Calculated properties

When Sr2GaSnP (P21/m) is calculated with r2SCAN+rVV10, the bulk modulus B is 37 GPa. We ran DFT (r2SCAN) on CCo2GeY2 (Immm) and found that its Y 4d PDOS at E_F (states/eV/Y atom) is 0.26, its Co 3d PDOS at E_F (states/eV/Co atom) is 0.27, its Ge 4s PDOS at E_F (states/eV/Ge atom) is 0.008, its Ge 4p PDOS at E_F (states/eV/Ge atom) is 0.13 and its C 2p PDOS at E_F (states/eV/C atom) is 0.083. When Cl6InKTiTl (R3) (under biaxial strain of -1% in the (11-20) plane) is calculated with DFT (r2SCAN), the atomic volume is 29.2 Å3/atom. When non-crystalline lead zirconium aluminum oxide (Pb0.36Zr0.34Al0.3O1.49) is calculated with DFT (r2SCAN) (remark: a learned potential made the glass), the dielectric constant κ (static) is 17.519. We ran DFT (r2SCAN) on the O7SrV2Zn (100) surface (P21/c) (top layer O, then O and SrZnVO2) and found that its surface energy σ is 0.48 J/m². We ran HSE06 + spin-orbit coupling on Ba4OSn2 (P21/m) and found that its σ/τ (no doping, third principal direction, T = 300 K) is 3.0 ×10¹⁸ per Ω m s, its σ/τ (no doping, third principal direction, T = 600 K) is 4.5 ×10¹⁸ per Ω m s and its σ/τ (no doping, third principal direction, T = 900 K) is 5.3 ×10¹⁸ per Ω m s. We ran r2SCAN+rVV10 on CoEr6Te2 (Amm2) and found that its density of electronic states at ε_F is 0.85 per eV per atom. We ran PBEsol+DMFT on CaMn2P2 (I4/mmm) (+0.5% biaxial strain in the (001) plane) and found that its largest lasting magnetic moment of any d shell in the paramagnetic regime is 0.989 μ_B, its instantaneous d-shell moment (maximum over sites) is 2.111 μ_B and its quasiparticle mass enhancement factor m*/m_b is 2.337. We ran r2SCAN+rVV10 on orthorhombic silicon phosphide (Cmc21) and found that its P_s is 0.0 μC/cm2, its upper bound on the polarization switching barrier is 3.2 meV atom⁻¹, its polar well depth ΔE per atom (upper bound) is 3.2 meV atom⁻¹ and its energy difference ΔE (non-polar reference minus polar structure) is 3.2 meV atom⁻¹. When ordered AlSi0.75Ge0.25P (Cm) is calculated with DFT (r2SCAN), the formation enthalpy is -0.43 eV/atom. We ran r2SCAN shifted to the HSE06 gap on Y3Ga5TiO14 (P321) and found that its ordinary refractive index at 589 nm is 1.92 and its real part of the refractive index for E ∥ c at 589 nm is 1.99. We ran DFT (r2SCAN) on ZrFe4Al8 (I4/mmm) and found that its zz component of the Zr electric-field-gradient tensor in its principal axis system is 1.90 ×10²¹ V/m², its η of the EFG at Zr is 0.00, its absolute value of the nuclear quadrupole coupling constant of zirconium is 8.09 MHz, its frequency of the uppermost Zr NQR line is 2.43 MHz, its zz component of the Fe electric-field-gradient tensor in its principal axis system is -2.58 ×10²¹ V/m² and its η of the EFG at Fe is 0.23. We ran r2SCAN+rVV10 on AlGa2Sb3 (I-4m2) (temperature: 300 K) and found that its a-axis lattice thermal conductivity of a single 100 nm grain is 9.6 W m-1 K-1, its κ_L along b in a single 100 nm grain is 9.6 W m-1 K-1 and its phonon thermal conductivity in the c direction inside one 100 nm grain is 5.7 W m-1 K-1. We ran DFT (r2SCAN) on the (011) surface of BaB4O7 (Pnma) and found that its surface energy σ is 0.79 J/m². We ran DFT (PBEsol) on AsCsLi2 (Pmmn) and found that its calculated direct band gap is 0.770 eV. When HfNbRu2 (Fm-3m) is calculated with DFT (r2SCAN), the number of 5d electrons per hafnium atom in filled states is 2.9, the barycentre of the filled part of the Hf 5d band referenced to the Fermi energy is -3.57 eV, the number of 4d electrons per niobium atom in filled states is 4.0, the barycentre of the filled part of the Nb 4d band referenced to the Fermi energy is -3.50 eV, the number of 4d electrons per ruthenium atom in filled states is 7.3 and the barycentre of the filled part of the Ru 4d band referenced to the Fermi energy is -3.45 eV.